DFT results

LaCo4B [P6/mmm], (20-21)-oriented surface; r2SCAN; surface energy 1.8 J/m2
GaSb3Se6 [Cmc21]; r2SCAN with spin–orbit coupling; valence spin splitting 58 meV; valence spin splitting coefficient α 0.40 eV Å; conduction spin splitting 18 meV; conduction spin splitting coefficient α 0.32 eV Å
TlScGeCl6 [P312]; r2SCAN+rVV10; electrons per atom (filled shells, Ge 4p) 1.5; electrons per atom (filled shells, Cl 3p) 5.4; band centre from the valence band top (filled shells, Cl 3p) -2.57 eV
ZrTi2Ni2Pd2As4 [Pm]; r2SCAN; plasma frequency 0.79 eV; rms Fermi velocity 1.67 ×10⁵ m/s; resistivity times mean free path 146 ×10⁻¹⁶ Ω m²; lowest plasma frequency 0.57 eV; highest plasma frequency 0.96 eV; resistivity times mean free path along best axis 100 ×10⁻¹⁶ Ω m²